First-principles data

| compound | symmetry | theory | result |
|---|---|---|---|
| AsBaO3 | No. 160 | PBEsol | cell volume (hexagonal axes, Z = 6) 518.7 Å³ |
| GeTi | No. 216 | PBE | cell volume 199.5 Å³; number of atoms in the cell 8; volume per atom 24.94 Å³ |
| CaMnF6 | Fm-3m | PBEsol | cell volume (Z = 4) 530.6 Å³ |
| CrLiNaO4 | No. 63 | PET-OMAD-S (machine-learned potential) | cell volume (Z = 4) 350.4 Å³ |